Computed values

Crystal	Symmetry	System	measured	Functional	Remark	Result
PbZrS3	Pm-3m, no. 221	-	-	r²SCANh+SOC	-	onset of strong absorption (10 per μm) 1.782 eV; reflectance at 589 nm 44.95 %; refractive index at 589 nm 4.656; extinction coefficient at 589 nm 1.356; refractive index at 193 nm 1.116; extinction coefficient at 193 nm 1.387
AuBiO2	P63/mmc	-	-	DFT-HSE06	-	onset of strong absorption (10 per μm) 3.235 eV; reflectance at 589 nm 17.48 %; refractive index at 589 nm 2.437; extinction coefficient at 589 nm 0.000
Mg4ZnSTe4	P1, no. 1	-	-	DFT-r2SCAN	-	onset of strong absorption (10 per μm) 3.594 eV; reflectance at 589 nm 18.70 %; refractive index at 589 nm 2.524; extinction coefficient at 589 nm 0.000; refractive index at 193 nm 2.095; extinction coefficient at 193 nm 2.055
double perovskite strontium aluminum niobate	-	-	-	DFT-HSE06	-	onset of strong absorption (10 per μm) 5.372 eV; reflectance at 589 nm 11.49 %; refractive index at 589 nm 2.025; extinction coefficient at 589 nm 0.000; refractive index at 193 nm 1.912; extinction coefficient at 193 nm 1.399
Be4ZnTe5	I-4m2	-	-	mBJ	-	onset of strong absorption (10 per μm) 3.843 eV; reflectance at 589 nm 22.01 %; refractive index at 589 nm 2.767; extinction coefficient at 589 nm 0.000; refractive index at 193 nm 1.728; extinction coefficient at 193 nm 2.977
Be8CoIrAl2	P-4m2	1 + 1 superlattice	-	M08-SO	-	onset of strong absorption (10 per μm) 3.252 eV; reflectance at 589 nm 34.43 %; refractive index at 589 nm 3.840; extinction coefficient at 589 nm 0.000; refractive index at 193 nm 3.278; extinction coefficient at 193 nm 2.932
Ga2AlN2P	Imm2	-	-	DFT-r2SCAN	-	onset of strong absorption (10 per μm) 3.369 eV; reflectance at 589 nm 23.00 %; refractive index at 589 nm 2.842; extinction coefficient at 589 nm 0.056; refractive index at 193 nm 2.666; extinction coefficient at 193 nm 1.840
spinel nickel orthogermanate	-	at p = 5 GPa	-	DFT-HSE06	-	onset of strong absorption (10 per μm) 5.317 eV; reflectance at 589 nm 10.00 %; refractive index at 589 nm 1.925; extinction coefficient at 589 nm 0.000; refractive index at 193 nm 2.118; extinction coefficient at 193 nm 0.482
rhombohedral lanthanum aluminium oxide	-	-	refractive index = 2 (single crystal, at 611 nm)	DFT-HSE06	-	onset of strong absorption (10 per μm) 6.219 eV; reflectance at 589 nm 11.63 %; refractive index at 589 nm 2.035; extinction coefficient at 589 nm 0.000; refractive index at 193 nm 2.710; extinction coefficient at 193 nm 0.269
IrAsTe	Pca21, no. 29	uniaxially strained by -1.5% along [010]	-	DFT-PBEsol	-	onset of strong absorption (10 per μm) 1.709 eV; reflectance at 589 nm 51.99 %; refractive index at 589 nm 5.811; extinction coefficient at 589 nm 1.424; refractive index at 193 nm 1.449; extinction coefficient at 193 nm 2.567
BaInCuS3	Cmcm, no. 63	-	-	vdW-DF2	-	onset of strong absorption (10 per μm) 1.629 eV; reflectance at 589 nm 23.48 %; refractive index at 589 nm 2.801; extinction coefficient at 589 nm 0.441; refractive index at 193 nm 2.082; extinction coefficient at 193 nm 1.987
dimagnesium silicate (Mg2SiO4)	P-3m1, no. 164	uniaxially strained by -0.75% along [1-100]	unstrained Mg2SiO4 (forsterite): refractive index = 1.67 (at 589 nm, single value for birefringent crystal)	DFT-HSE06	-	onset of strong absorption (10 per μm) 7.732 eV; reflectance at 589 nm 5.405 %; refractive index at 589 nm 1.606; extinction coefficient at 589 nm 0.000; refractive index at 193 nm 1.763; extinction coefficient at 193 nm 0.000
FrLiHgTe2	I-4m2, no. 119	-	-	DFT-HSE06	-	onset of strong absorption (10 per μm) 2.478 eV; reflectance at 589 nm 22.57 %; refractive index at 589 nm 2.787; extinction coefficient at 589 nm 0.237; refractive index at 193 nm 1.580; extinction coefficient at 193 nm 2.091
Mg2PbZnTe4	Pm, no. 6	uniaxially strained by +1% along [100]	-	GW (G0W0 from PBEsol)	-	onset of strong absorption (10 per μm) 2.549 eV; reflectance at 589 nm 26.99 %; refractive index at 589 nm 3.163; extinction coefficient at 589 nm 0.008; refractive index at 193 nm 1.718; extinction coefficient at 193 nm 2.154
Bi3GaS3Te3	Pm, no. 6	-	-	r²SCANh	-	onset of strong absorption (10 per μm) 2.184 eV; reflectance at 589 nm 42.04 %; refractive index at 589 nm 4.660; extinction coefficient at 589 nm 0.354; refractive index at 193 nm 0.930; extinction coefficient at 193 nm 1.890
RbKNaBi	P63mc	-	-	DFT-r2SCAN	-	onset of strong absorption (10 per μm) 1.750 eV; reflectance at 589 nm 38.35 %; refractive index at 589 nm 3.281; extinction coefficient at 589 nm 1.721; refractive index at 193 nm 0.790; extinction coefficient at 193 nm 0.801
MgSiO3 post-perovskite	Cmcm	at 3 GPa	MgSiO3 (enstatite) at ambient pressure: refractive index = 1.66 (at 589 nm, single listed value)	LC-ωPBE	-	onset of strong absorption (10 per μm) 13.98 eV; reflectance at 589 nm 4.536 %; refractive index at 589 nm 1.541; extinction coefficient at 589 nm 0.000; refractive index at 193 nm 1.580; extinction coefficient at 193 nm 0.000
Mg4SnSiO8	P3m1, no. 156	-	-	DD-r²SCANH	-	onset of strong absorption (10 per μm) 7.077 eV; reflectance at 589 nm 5.636 %; refractive index at 589 nm 1.623; extinction coefficient at 589 nm 0.000; refractive index at 193 nm 1.846; extinction coefficient at 193 nm 0.000
Sn2MgO3	Pmn21	+2% biaxial strain in the (001) plane, other dimensions held	-	r²SCANh	-	onset of strong absorption (10 per μm) 2.685 eV; reflectance at 589 nm 17.83 %; refractive index at 589 nm 2.462; extinction coefficient at 589 nm 0.000; refractive index at 193 nm 1.651; extinction coefficient at 193 nm 0.868
SrCu2GeS4	I-42m, no. 121	in the CaCu2GeS4 lattice	-	DFT-r2SCAN	-	onset of strong absorption (10 per μm) 2.420 eV; reflectance at 589 nm 26.44 %; refractive index at 589 nm 3.114; extinction coefficient at 589 nm 0.093; refractive index at 193 nm 2.116; extinction coefficient at 193 nm 1.312
AuZnI3	C2/m	-	-	GW (G0W0 from r²SCAN)	doubtful: the cell's symmetry or starting geometry may have kept it from a lower structure	onset of strong absorption (10 per μm) 2.908 eV; reflectance at 589 nm 19.01 %; refractive index at 589 nm 2.546; extinction coefficient at 589 nm 0.002; refractive index at 193 nm 2.424; extinction coefficient at 193 nm 1.106